## KCuTe2 (space group P4/nmm), ion: Cu, by: vacancy
the learned potential PET-MAD (on structures that it relaxed and DFT didn't) results
MLIP energy barrier for copper migration via the vacancy mechanism: 0.51 eV